Computed values

compound & symmetry & theory & harmonic vibrational entropy at 298 K from r2SCAN [J/(mol K)] & lowest r2SCAN vibrational frequency among modes that double the unit cell (negative for an imaginary mode) [cm^-1] & highest Γ-point phonon frequency without LO-TO splitting (r2SCAN) [cm^-1] & centre of gravity of the r²SCAN vibrational density of states [cm^-1] & ZPVE (r²SCAN) [meV per atom] & largest-magnitude imaginary frequency in the r2SCAN phonon spectrum (shown as negative, 0 if none) [cm^-1] \\
\hline
Li2NiO2 & P-3m1 & harmonic phonons (r2SCAN, with PBE+U's Born charges) & 72.5 & 117 & 591 & 406 & 75.6 & 0 \\
Ce3Pt3Sb4 & I-43d & r2SCAN, harmonic & 433 & 45 & 168 & 108 & 20.1 & 0 \\
NdAuSb & P63/mmc & r2SCAN, harmonic & 138.0 & 21 & 138 & 98 & 18.3 & 0 \\